First-principles data

Na3AsS3 in P213, interstitial S by r2SCAN with HSE06 band edges (remark: further charges may be stable) → emission FWHM at 300 K for electron capture in charge state +1 0.41 eV
SmOF in R-3m, O on F's site by r2SCAN with HSE06 band edges → emission FWHM at 300 K for electron capture in charge state 0 0.67 eV
In2Se2S in I41md, Ho on In's site by r2SCAN+rVV10 with HSE06 band edges → 300 K emission peak width (FWHM) for capture of a VBM hole by the -2 charge state 0.44 eV
MgCdTe2 in Pmc21, interstitial Cd by r2SCAN+rVV10 with HSE06 band edges (remark: further charges may be stable) → 300 K emission peak width (FWHM) for capture of a VBM hole by the 0 charge state 0.28 eV
sulvanite-type VCu₃Se₄, Va_{Se} defect by r2SCAN with HSE06 band edges (remark: further charges may be stable) → emission FWHM at 300 K for electron capture in charge state +1 0.25 eV
monoclinic Ga₂CaO₄, Vac_{Ca} defect, at (-0.0, 0.21, 0.13) on a 4e lattice site by r2SCAN with HSE06 band edges → emission FWHM at 300 K for electron capture in charge state -1 0.75 eV
NbAlBa₂O₆ in Fm3̄m, Hᵢ defect by r2SCAN with HSE06 band edges (remark: further charges may be stable) → 300 K emission peak width (FWHM) for capture of a VBM hole by the 0 charge state 0.66 eV
TaCuRb₂Se₄ in Fddd, Co_{Ta} defect by r2SCAN+rVV10 with HSE06 band edges (remark: further charges may be stable) → 300 K emission peak width (FWHM) for capture of a VBM hole by the -2 charge state 0.26 eV
AgP₁₅ in P1̄, Se_{P} defect, on the 2i (0.37, 0.55, 0.63) site by r2SCAN+rVV10 with HSE06 band edges → 300 K emission peak width (FWHM) for capture of a VBM hole by the 0 charge state 0.38 eV
Be₃ZnRbF₉ in P6̄c2, Tb_{Zn} defect by r2SCAN with HSE06 band edges → 300 K emission peak width (FWHM) for capture of a VBM hole by the 0 charge state 1.05 eV
HgNa₂O₂ in I4/mmm, N_{O} defect by r2SCAN with HSE06 band edges → 300 K emission peak width (FWHM) for capture of a VBM hole by the -1 charge state 0.43 eV
Sr₂BN₂F in Pnma, Li_{Sr} defect, Wyck. 4c, x/a = 0.18, y/b = 0.25, z/c = 0.52 by r2SCAN with HSE06 band edges (remark: further charges may be stable) → emission FWHM at 300 K for electron capture in charge state 0 0.50 eV
Zn₂MgO₃ in Imm2, N_{O} defect, 4d site at (0, 0.17, 0.75) by r2SCAN with HSE06 band edges → 300 K emission peak width (FWHM) for capture of a VBM hole by the -1 charge state 0.48 eV
LaSiBO₅ stillwellite in P3₁, Be_{B} defect by r2SCAN with HSE06 band edges → emission FWHM at 300 K for electron capture in charge state 0 0.90 eV
CdSiAsP in Cc, As_{Si} defect by r2SCAN with HSE06 band edges → 300 K emission peak width (FWHM) for capture of a VBM hole by the 0 charge state 0.23 eV
ordered Ga₀.₇₅Al₀.₂₅P in P4̄3m, P_{Al} defect by DD-RSH-CAM → 300 K emission peak width (FWHM) for capture of a VBM hole by the +1 charge state 0.31 eV